First-principles data

compound & symmetry & case & theory & remark & ΔE$_{f}$ [eV] \\
\hline
Zr$_{5}$S$_{8}$ & R-3m & neutral Zr-site vacancy (VZr) (site 2 of 3), 26-atom host supercell, Zr-rich regime & r2SCAN & - & 2.56 \\
In$_{3}$Al$_{3}$N$_{4}$P$_{2}$ & P1 & neutral Al-site vacancy (VAl) (site 2 of 3), 24-atom supercell, elemental reference states & optB88-vdW & doubtful: it includes the strain energy of another functional's geometry & 3.21 \\